Computed values

Within r²SCAN+U, FeSnP2O8 [P21/m] (for T = 600 K) is found to have a phonon frequency at 50% of cumulative κ_lat (grain size 100 nm) of 63 1/cm and a phonon frequency at 90% of cumulative κ_lat (grain size 100 nm) of 183 1/cm. Within r2SCAN, Sc3SnS6 [R-3] (at 600 K) is found to have a phonon frequency at 50% of cumulative κ_lat (grain size 100 nm) of 50 1/cm and a phonon frequency at 90% of cumulative κ_lat (grain size 100 nm) of 170 1/cm. LiH2PO3 (lithium dihydrogen phosphite) [Pna21] (for T = 300 K) was studied in r2SCAN, where its phonon frequency at 90% of cumulative κ_lat (grain size 100 nm) equals 192 1/cm. Within r2SCAN, Ca2InRuO6 [P21/c] (at 600 K) is found to have a phonon frequency at 50% of cumulative κ_lat (grain size 100 nm) of 79 1/cm and a phonon frequency at 90% of cumulative κ_lat (grain size 100 nm) of 246 1/cm. Within r2SCAN, TlCoPaS3 [Cmcm] (at 300 K) is found to have a phonon frequency at 50% of cumulative κ_lat (grain size 100 nm) of 71 1/cm and a phonon frequency at 90% of cumulative κ_lat (grain size 100 nm) of 136 1/cm. Within r²SCAN+rVV10, La2LiRbSe4 [Cmcm] (for T = 600 K) is found to have a phonon frequency at 50% of cumulative κ_lat (grain size 100 nm) of 42 1/cm and a phonon frequency at 90% of cumulative κ_lat (grain size 100 nm) of 116 1/cm. Within r²SCAN+U, Ca4NiO6 [R-3c] (at 600 K) is found to have a phonon frequency at 50% of cumulative κ_lat (grain size 100 nm) of 107 1/cm and a phonon frequency at 90% of cumulative κ_lat (grain size 100 nm) of 350 1/cm. Within r²SCAN+rVV10, NbAg3Te2Se2 [Cmm2] (for T = 300 K) is found to have a phonon frequency at 50% of cumulative κ_lat (grain size 100 nm) of 25 1/cm and a phonon frequency at 90% of cumulative κ_lat (grain size 100 nm) of 51 1/cm. PdP2 (palladium diphosphide) [Pa-3] (for T = 600 K) was studied in r2SCAN, where its phonon frequency at 50% of cumulative κ_lat (grain size 100 nm) equals 108 1/cm and its phonon frequency at 90% of cumulative κ_lat (grain size 100 nm) equals 230 1/cm. Within r2SCAN, TiSrSi2O7 [Cmcm] (for T = 300 K) is found to have a phonon frequency at 50% of cumulative κ_lat (grain size 100 nm) of 117 1/cm and a phonon frequency at 90% of cumulative κ_lat (grain size 100 nm) of 441 1/cm. Within r2SCAN, CaBaSi [P4/nmm] (for T = 600 K) is found to have a phonon frequency at 50% of cumulative κ_lat (grain size 100 nm) of 75 1/cm and a phonon frequency at 90% of cumulative κ_lat (grain size 100 nm) of 179 1/cm. Within r2SCAN, Au7P10I [P-31m] (for T = 600 K) is found to have a phonon frequency at 50% of cumulative κ_lat (grain size 100 nm) of 87 1/cm and a phonon frequency at 90% of cumulative κ_lat (grain size 100 nm) of 258 1/cm. Within r2SCAN, Ba3Si6O12N2 [P-3] (for T = 300 K) is found to have a phonon frequency at 50% of cumulative κ_lat (grain size 100 nm) of 98 1/cm and a phonon frequency at 90% of cumulative κ_lat (grain size 100 nm) of 477 1/cm. Within r²SCAN+rVV10, Sr3Te2S [P-3m1] (for T = 300 K) is found to have a phonon frequency at 50% of cumulative κ_lat (grain size 100 nm) of 62 1/cm and a phonon frequency at 90% of cumulative κ_lat (grain size 100 nm) of 114 1/cm. Within r²SCAN+rVV10, CrGaSe3 [Cmc21] (for T = 600 K) is found to have a phonon frequency at 50% of cumulative κ_lat (grain size 100 nm) of 63 1/cm and a phonon frequency at 90% of cumulative κ_lat (grain size 100 nm) of 111 1/cm. GeIrS [P21/c] (at 600 K) was studied in r2SCAN, where its phonon frequency at 50% of cumulative κ_lat (grain size 100 nm) equals 82 1/cm and its phonon frequency at 90% of cumulative κ_lat (grain size 100 nm) equals 131 1/cm. VBaAs2O8 [P21/c] (for T = 600 K) was studied in r²SCAN+U, where its phonon frequency at 50% of cumulative κ_lat (grain size 100 nm) equals 41 1/cm and its phonon frequency at 90% of cumulative κ_lat (grain size 100 nm) equals 362 1/cm. Within r2SCAN, MgRu2O6 [P321] (at 600 K) is found to have a phonon frequency at 50% of cumulative κ_lat (grain size 100 nm) of 102 1/cm and a phonon frequency at 90% of cumulative κ_lat (grain size 100 nm) of 231 1/cm. Within r²SCAN+rVV10, Cu2Ca3O4Br2 [I4/mmm] (for T = 600 K) is found to have a phonon frequency at 50% of cumulative κ_lat (grain size 100 nm) of 120 1/cm and a phonon frequency at 90% of cumulative κ_lat (grain size 100 nm) of 485 1/cm. CaWO4 (calcium tungstate) [P2/c] (for T = 600 K) was studied in r2SCAN, where its phonon frequency at 50% of cumulative κ_lat (grain size 100 nm) equals 81 1/cm and its phonon frequency at 90% of cumulative κ_lat (grain size 100 nm) equals 655 1/cm. defect chalcopyrite cadmium thioaluminate [I-4] (for T = 600 K) was studied in r2SCAN, where its phonon frequency at 50% of cumulative κ_lat (grain size 100 nm) equals 49 1/cm and its phonon frequency at 90% of cumulative κ_lat (grain size 100 nm) equals 148 1/cm. berthierite (FeSb2S4) [Pnma] (for T = 300 K) was studied in r2SCAN, where its phonon frequency at 50% of cumulative κ_lat (grain size 100 nm) equals 44 1/cm and its phonon frequency at 90% of cumulative κ_lat (grain size 100 nm) equals 105 1/cm. BaSiTeO6 [P-31c] (for T = 300 K) was studied in r2SCAN, where its phonon frequency at 50% of cumulative κ_lat (grain size 100 nm) equals 96 1/cm and its phonon frequency at 90% of cumulative κ_lat (grain size 100 nm) equals 262 1/cm. Sm4N2S3 [C2/m] (for T = 300 K) was studied in r2SCAN, where its phonon frequency at 50% of cumulative κ_lat (grain size 100 nm) equals 72 1/cm and its phonon frequency at 90% of cumulative κ_lat (grain size 100 nm) equals 154 1/cm. MnTl2GeTe4 [I-42m] (for T = 300 K) was studied in r²SCAN+rVV10, where its phonon frequency at 50% of cumulative κ_lat (grain size 100 nm) equals 33 1/cm and its phonon frequency at 90% of cumulative κ_lat (grain size 100 nm) equals 90 1/cm. Within r2SCAN, LiYbP4O12 (lithium ytterbium tetraphosphate) [C2/c] (for T = 600 K) is found to have a phonon frequency at 50% of cumulative κ_lat (grain size 100 nm) of 61 1/cm and a phonon frequency at 90% of cumulative κ_lat (grain size 100 nm) of 949 1/cm. Lu2TiO5 [Pnma] (at 300 K) was studied in r2SCAN, where its phonon frequency at 50% of cumulative κ_lat (grain size 100 nm) equals 71 1/cm and its phonon frequency at 90% of cumulative κ_lat (grain size 100 nm) equals 290 1/cm. Y2BaTe4 [Pnma] (for T = 300 K) was studied in r²SCAN+rVV10, where its phonon frequency at 50% of cumulative κ_lat (grain size 100 nm) equals 44 1/cm and its phonon frequency at 90% of cumulative κ_lat (grain size 100 nm) equals 94 1/cm. Within r2SCAN, CdAg2O4 [I41/a] (for T = 300 K) is found to have a phonon frequency at 50% of cumulative κ_lat (grain size 100 nm) of 71 1/cm and a phonon frequency at 90% of cumulative κ_lat (grain size 100 nm) of 230 1/cm. Within r2SCAN, RbAsO2 (rubidium metaarsenite) [Pbcm] (for T = 300 K) is found to have a phonon frequency at 50% of cumulative κ_lat (grain size 100 nm) of 55 1/cm and a phonon frequency at 90% of cumulative κ_lat (grain size 100 nm) of 477 1/cm. GaSCl [Pmn21] (for T = 600 K) was studied in r²SCAN+rVV10, where its phonon frequency at 50% of cumulative κ_lat (grain size 100 nm) equals 61 1/cm and its phonon frequency at 90% of cumulative κ_lat (grain size 100 nm) equals 163 1/cm. CoCrS2 [P-4m2] (at 300 K) was studied in r²SCAN+rVV10, where its phonon frequency at 50% of cumulative κ_lat (grain size 100 nm) equals 72 1/cm and its phonon frequency at 90% of cumulative κ_lat (grain size 100 nm) equals 157 1/cm.